SrSc2IrO6 (space group P6_3/m) by r2SCAN => calculated density 5.91 g/cm3, E_hull (compound itself excluded from the hull) 141 meV per atom, cohesive energy per atom 6.14 eV/atom
glassy aluminum boron zirconium oxynitride (B/(Al+B+Zr) = 0.21, Zr/(Al+B+Zr) = 0.15, N/(N+O) = 0.14) by r2SCAN+rVV10 (remark: a learned potential made the glass) => mass density (ρ) 3.415 g/cm3, Young's modulus E 135.183 GPa, average coordination number of the cations 4.459, average nearest-neighbor bond length 1.828 Å, E_form -2.846 eV/atom
Y4Al2O (space group I4/mmm) by r2SCAN => calculated density 4.19 g/cm3, E_hull (compound itself excluded from the hull) 81 meV per atom, cohesive energy per atom 4.91 eV/atom, density of states at the Fermi level 0.33 per eV per atom
YCoGa (space group Pnma), no spin by r2SCAN => calculated density 6.93 g/cm3, cohesive energy per atom 4.27 eV/atom, density of states at the Fermi level 0.813 per eV per atom
ScV2Ni9 (space group P4/mmm) by r2SCAN => calculated density 8.21 g/cm3
C9H4Ag2N2O3 (space group C2/c) by r2SCAN+rVV10 => calculated density 2.66 g/cm3
KIr3O6 (space group Cmcm) by r2SCAN => calculated density 7.56 g/cm3, E_hull (compound itself excluded from the hull) 96 meV per atom, cohesive energy per atom 4.87 eV/atom, density of states at the Fermi level 0.78 per eV per atom
FeAl3Si2 (space group Pbcn) by PBEsol => calculated density 3.77 g/cm3, E_hull (compound itself excluded from the hull) -21 meV per atom, density of states at the Fermi level 0.30 per eV per atom
AgSn2As3 (space group Cc) by r2SCAN+rVV10 => calculated density 5.75 g/cm3, E_hull (compound itself excluded from the hull) 39 meV per atom, cohesive energy per atom 3.22 eV/atom, density of states at the Fermi level 0.01 per eV per atom
BiGeSbO6 (space group P312) by r2SCAN => calculated density 7.23 g/cm3, E_hull (compound itself excluded from the hull) 4 meV per atom, cohesive energy per atom 4.47 eV/atom
Hf3V2CN4 (space group P3m1) by PBEsol => calculated density 11.09 g/cm3, avg. NN distance rNN 2.177 Å, lattice constant a 2.960 Å, lattice parameter c 13.92 Å, mean distance d_avg of the 6 nearest atoms from the Hf site 2.258 Å
glassy Hf0.72W0.28O2.28 by r2SCAN+rVV10 (remark: a learned potential made the glass) => mass density (ρ) 8.123 g/cm3, Young's modulus E 110.771 GPa, average coordination number of the cations 6.033, average nearest-neighbor bond length 2.034 Å, E_form -3.211 eV/atom
TiFeSb (space group F-43m) by r2SCAN => calculated density 6.94 g/cm3, E_hull (compound itself excluded from the hull) 22 meV per atom, cohesive energy per atom 4.32 eV/atom, density of states at the Fermi level 0.40 per eV per atom
Mn6Ti5Ge7O30 (space group P-1) by r2SCAN+U => calculated density 4.50 g/cm3, E_hull (compound itself excluded from the hull) 29 meV per atom
RbAgH3 (space group I4/mmm) by PBEsol => calculated density 4.473 g/cm3, avg. NN distance rNN 1.944 Å, lattice constant a 5.713 Å, lattice parameter c 8.933 Å, mean distance d_avg of the 12 nearest atoms from the Rb site 2.987 Å
Bi4Te5 (space group C2/m) by r2SCAN+rVV10 => calculated density 7.76 g/cm3, E_hull (compound itself excluded from the hull) 3 meV per atom, cohesive energy per atom 2.77 eV/atom